First-principles data

r2SCAN gives YNiRuB2 [I-4m2] an optical dielectric constant (real part, 633 nm) of 4.1 and an imaginary relative permittivity (2nk) at 633 nm of 21.

r²SCAN+rVV10 predicts that La2IrTe [R3m] has an optical dielectric constant (real part, 633 nm) of 12 and an imaginary relative permittivity (2nk) at 633 nm of 11.

r2SCAN gives La2P3 [R-3m] an optical dielectric constant (real part, 633 nm) of 3.6 and an imaginary relative permittivity (2nk) at 633 nm of 16.

r2SCAN gives CrGa2 [P4/mmm] an optical dielectric constant (real part, 633 nm) of 22 and an imaginary relative permittivity (2nk) at 633 nm of 19.

r²SCAN+rVV10 predicts that Sr2SnGeN [P21/m] has an optical dielectric constant (real part, 633 nm) of 9.9 and an imaginary relative permittivity (2nk) at 633 nm of 11.

r2SCAN gives TiNiRuGa [F-43m] an optical dielectric constant (real part, 633 nm) of 12 and an imaginary relative permittivity (2nk) at 633 nm of 20.

r2SCAN predicts that BaRhGa6 [P4/mmm] has an optical dielectric constant (real part, 633 nm) of -9.9 and an imaginary relative permittivity (2nk) at 633 nm of 20.

r2SCAN gives Sr3Ni2Ge3 [Cmcm] an optical dielectric constant (real part, 633 nm) of -1.6 and an imaginary relative permittivity (2nk) at 633 nm of 11.

r²SCAN+rVV10 gives Y4Bi2PTe [P2/m] an optical dielectric constant (real part, 633 nm) of 8.1 and an imaginary relative permittivity (2nk) at 633 nm of 9.0.

r2SCAN gives BaCa2LaPt [P4/mmm] an optical dielectric constant (real part, 633 nm) of -2.8 and an imaginary relative permittivity (2nk) at 633 nm of 13.

r2SCAN gives SrP2 [P21/m] an optical dielectric constant (real part, 633 nm) of 3.8 and an imaginary relative permittivity (2nk) at 633 nm of 4.9.

r2SCAN predicts that ScZr4Zn [P4/mmm] has an optical dielectric constant (real part, 633 nm) of -1.3 and an imaginary relative permittivity (2nk) at 633 nm of 22.